Calculated properties

| compound | symmetry | theory | calculated energy band gap [eV] |
|---|---|---|---|
| HfSc$_2$Rb$_2$S$_6$ | C2/m | HSE06 | 2.60 |
| SrIn2SnO6 | R3 | HSE06 | 3.07 |